First-principles data

Formula  Symmetry  Method  Strongest infrared line [cm-1]  Strongest infrared line's intensity [km/mol]  Total infrared intensity [km/mol]  Highest polar longitudinal frequency [cm-1]
monoclinic LiY₃Si₂O₈F₂  C2/c, No. 15  DFT (r2SCAN)  913  1365  10769  1026
tetragonal CuGa₄AlTe₈  P4̄2m, No. 111  r²SCAN+rVV10 and r²SCAN  205  645  2489  323
GaSe  C2/m  r²SCAN+rVV10 and r²SCAN  206  110  295  295
monoclinic YNbO₄  -  DFT (r2SCAN)  584  1494  6668  844
trigonal Li₃CeBi₂  P3̄m1, No. 164  r²SCAN and HSE06  183  1018  2270  353
double perovskite Ca₂MgWO₆  -  DFT (r2SCAN)  607  951  9891  773
SiSe2  P21/c  r²SCAN+rVV10 and r²SCAN  370  309  817  495
monoclinic Ag₂ZnSiO₄  Pc, No. 7  DFT (r2SCAN)  895  773  4379  955